DFT results

Q: What does the RPA on a second structure type (on r2SCAN's orbitals) give for half-Heusler ScPtSb?
A: The RPA total energy of the ZrBeSi-type polymorph relative to this structure is 355 meV atom⁻¹ and the absolute RPA energy difference relative to the ZrBeSi-type structure is 355 meV atom⁻¹.